Computed values

Pmc21 AlInN2(100) [wurtzite (11-20)] on Immm CsO(011) by r²SCAN+rVV10 with HSE06 band edges => VBO (AlInN2 − CsO) -1.36 eV, CBO (AlInN2 − CsO) -2.07 eV
Y8ZnAl2 (#12) by r2SCAN => magnetisation μ_0M 0.047 T, spin polarization P at the Fermi energy -4 %
PdCu4 (#87) by rMS-RPBEl (remark: doubtful: it includes the strain energy of another functional's geometry) => enthalpy of formation -0.07 eV atom⁻¹
RbCdCrF6 (#74) by r²SCAN+U shifted to the HSE06 gap => photon energy hν at the 1 per micron onset of direct absorption 6.17 eV, calculated absorption onset energy minus bandgap 1.07 eV, photon energy hν at the 10 per micron onset of direct absorption 7.76 eV, direct absorption coefficient at 589 nm 0.00 per μm, ideal solar cell efficiency η (thickness L = 0.5 μm, direct absorption) 0.0 %
Pd12Pt5Ag (#12) by r2SCAN => (ρλ)_max (worst transport axis) 11.4 ×10⁻¹⁶ Ω m², spin polarization P of the electric current 20 %
Cu2Au (#63), (131) facet by r2SCAN => vacuum work function 4.90 eV
Cs2Ho2PuSe6 (C2/m) by r²SCAN+rVV10 => 4p-projected electron count per Se site in the occupied bands 4.7, centroid of the occupied Se 4p PDOS (E_VBM = 0) -1.63 eV
Ge2SbS3 (#11) by r²SCAN+rVV10 => stiffness matrix element C44 18.9 GPa, stiffness matrix element C55 20.1 GPa, stiffness matrix element C66 18.5 GPa, stiffness matrix element C15 -0.2 GPa, stiffness matrix element C25 1.9 GPa, stiffness matrix element C35 4.8 GPa
CuFe2(P2O7)2 (#14) by HSE06 => ε_inf 2.96, RI 1.72, n_max − n_min 0.016, optical reflectivity at photon energies below E_g 0.070, high-frequency polarizability α_∞ 25.3 Å³ per formula unit
ZrW2 (#227) by r2SCAN => Raman shift of the strongest line 205 1/cm
Ba5LaPd4 (#12) by r2SCAN => average Ba Bader charge 0.88 e, average La Bader charge 1.47 e, average Pd Bader charge -1.47 e
Re2Rh (#63) by r²SCAN+rVV10 => elastic shear modulus 193 GPa, Young's modulus 494 GPa
Sc4TaRu5 (P4/mmm) by r2SCAN => enthalpy of formation -0.62 eV atom⁻¹
Y5NiPb3 (#193) by r2SCAN => imaginary part of the dielectric constant due to interband transitions at 3 eV 11, imaginary part of the dielectric constant due to interband transitions at 5 eV 9.7
RbBa2GaTe4 (Pnma) by HSE06 => calculated band gap 2.43 eV
VMoSi2Ge2 (#39) by HSE06 => V/N 13.7 Å3/atom
delafossite CuInO2 (R-3m) by strained cells' stresses (r²SCAN) => P-wave modulus M as provided to AMSET 193 GPa
amorphous Ta2O5, Ni interstitial, mean value for the sites sampled by HSE06 (remark: this method missed its lab check; a learned potential made the glass) => +3 → +2 charge transition level above the valence band top, atoms fixed in the relaxed structure of charge state +3 2.27 eV, vertical charge transition level below the CBM, charge +3 to +2 2.61 eV, +2 → +1 charge transition level above the valence band top, atoms fixed in the relaxed structure of charge state +2 4.36 eV, vertical charge transition level below the CBM, charge +2 to +1 0.52 eV, +1 → +2 charge transition level above the valence band top, atoms fixed in the relaxed structure of charge state +1 2.02 eV, vertical charge transition level below the CBM, charge +1 to +2 2.86 eV
PtPbBi (#189) by r2SCAN => elastic shear modulus 14 GPa, Young's modulus 39 GPa
TiTa4 (#12) by r2SCAN => elastic shear modulus 47 GPa, Young's modulus 130 GPa
CaInUCl6 (#163) by r²SCAN+U => magnitude of the spin contribution to the uranium magnetic moment in the presence of SOC 2.61 μB, spin contribution to the total magnetic moment with SOC 2.90 μB per formula unit
BaPbF6 (R-3) by PBEsol => incompressibility 36 GPa
HfTi2NiPd3As4 (#6) by r2SCAN => electric field gradient V_zz at Hf -12.7 ×10²¹ V/m², EFG asymmetry parameter η at the Hf site 0.07, magnitude of the Hf quadrupole coupling constant 1034 MHz, highest nuclear quadrupole resonance frequency of hafnium 221 MHz, electric field gradient V_zz at Ni -2.42 ×10²¹ V/m², EFG asymmetry parameter η at the Ni site 0.68
Ag4Te2S (C2/m) by r2SCAN => imaginary part of the dielectric constant due to interband transitions at 3 eV 8.1, imaginary part of the dielectric constant due to interband transitions at 5 eV 8.1